Simulation summary

Compound	Symmetry	Method	Result
NbPt12In3	P4/mmm	DFT (r2SCAN)	unit-cell volume 256.6 Å³; number of formula units Z 1
Mn<sub>2</sub>B	I4/mcm	DFT-PBEsol	conventional cell volume (Z = 4) 102.0 Å³
CaLaCuSe3	P21/m	DFT-PBEsol	unit cell volume 301.0 Å³; number of formula units Z 2
SrSi<sub>2</sub>	P-3m1	DFT-PBEsol	unit cell volume (Z = 1) 68.15 Å³
NaMg2Cd2P3	R-3m	DFT-PBEsol	unit cell volume (hexagonal axes) 519.8 Å³; number of formula units Z 3
rock salt UO	-	vdW-DF-cx	conventional cell volume (8 atoms) 111.4 Å³
ZrAu<sub>4</sub>	I4/m	HISS+SOC	unit cell volume 177.1 Å³; number of atoms in the cell 10
RbScSe2	R-3m	DFT (LDA)	cell volume V (hexagonal axes) 306.9 Å³; number of formula units Z 3
Nd[B(OH)<sub>4</sub>](SO<sub>4</sub>)·2H<sub>2</sub>O	P2<sub>1</sub>/m	r²SCAN+rVV10	volume of the unit cell 390.2 Å³; number of atoms in the cell 42
C<sub>6</sub>H<sub>5</sub>HgN<sub>5</sub>S<sub>2</sub>	C2/c	r²SCAN+rVV10	cell volume 2041 Å³; number of atoms in the cell 152
hexagonal-diamond Ge	-	DFT-PBEsol	unit-cell volume (4 atoms) 91.16 Å³; volume per atom 22.79 Å³
rock salt SiC	Fm-3m	DFT (LDA)	volume of the unit cell 64.91 Å³; number of atoms in the cell 8
WMoTeSe3	P3m1	r²SCAN+rVV10	volume of the conventional unit cell (12 atoms) 261.8 Å³; volume per atom 21.82 Å³
BaCuNiAs<sub>2</sub>	I-4m2	DFT-PBE	unit-cell volume 207.1 Å³; number of formula units Z 2
VGe2Sb	R3m	DFT-PBE	unit cell volume (hexagonal axes) 248.9 Å³; number of atoms in the cell 12
ZrNbSn<sub>4</sub>S<sub>6</sub>Se<sub>6</sub>	P3m1	PBE+D3(BJ)	conventional cell volume 411.1 Å³; number of atoms in the cell 18
Ni<sub>2</sub>P	P-62m	DFT-PBE	conventional cell volume (9 atoms) 100.8 Å³
CsSbSe<sub>2</sub>	P2<sub>1</sub>/c	DFT-PBE	conventional cell volume (16 atoms) 611.8 Å³
Sc4Ga2O	I4/mmm	DFT (r2SCAN)	unit-cell volume (Z = 2) 258.6 Å³; volume per atom 18.47 Å³
Pb3ZnSe4	R-3m	DFT-PBEsol	unit-cell volume (hexagonal axes, Z = 3) 615.7 Å³; volume per atom 25.65 Å³
RuB2	R-3m	optB86b-vdW	unit cell volume (hexagonal axes) 80.37 Å³; number of formula units Z 3; volume per atom 8.930 Å³
KBaH<sub>3</sub>	Pm-3m	SevenNet-0 (machine-learned potential)	cell volume V (5 atoms) 103.2 Å³; volume per atom 20.65 Å³
Rb<sub>2</sub>AgVS<sub>4</sub>	Fddd	AM05	unit-cell volume (64 atoms) 1841 Å³
W2S3Se	P3m1	PBE+D3(BJ)	unit cell volume 107.9 Å³; number of atoms in the cell 6; volume per atom 17.99 Å³
ZrTi<sub>5</sub>Ge<sub>3</sub>	Amm2	DFT (r2SCAN)	volume of the unit cell 307.5 Å³; number of atoms in the cell 18
SnSe2	R3m	optPBE-vdW	unit cell volume (hexagonal axes, Z = 3) 234.4 Å³
CoPtFe<sub>5</sub>	R3m	EAM (force field)	volume of the conventional unit cell (hexagonal axes) 250.5 Å³; number of atoms in the cell 21
YNi<sub>3</sub>P<sub>2</sub>	Pmmn	DFT (r2SCAN)	cell volume V (Z = 6) 479.9 Å³
Li2ReBr6	P-31m	r²SCAN+rVV10	volume of the conventional unit cell 230.0 Å³; number of formula units Z 1
SnGe	R-3m	DFT (r2SCAN)	cell volume V (hexagonal axes) 349.7 Å³; number of formula units Z 6; volume per atom 29.14 Å³
GaSb-I	-	SCAN	conventional cell volume 228.8 Å³; number of formula units Z 4
HfNiGe	P6<sub>3</sub>mc	DFT (LDA)	cell volume V (Z = 2) 89.35 Å³